## orthorhombic AmN3P in C222_1
r2SCAN meta-GGA results
calculated band gap with SOC: 0.00 eV

## HfTiNi4 in F-43m
RPA@r2SCAN results
formation energy per atom: -0.38 eV atom⁻¹